Compound	Space group	Case	Method	Remark	Result
barium americium vanadium oxide BaAmVO4	I4mm	-	r²SCAN+U	-	formation enthalpy -2.9 eV/atom
In(SeO3)Cl	Pbca	-	r²SCAN+rVV10	-	me* along c 0.82 m0; electron mass parallel to the a-axis 1.5 m0; me* along b 3.3 m0
perovskite TmCrO3	-	calculated at 300 K	r²SCAN+U	-	force from third-order IFCs as % of that from second-order IFCs at classical thermal displacements 14; percentage contribution of four-phonon processes to the scattering of heat-carrying phonons 9; Wigner coherence term as a percentage of total κL 4
hafnium molybdenum silicide Hf3MoSi2	P2/m	-	MS0	doubtful: the average over energy may be far from the value at the Fermi level itself, and can even change the other way	average DOS within approximately ±0.4 eV of the Fermi level 0.546 states/eV per atom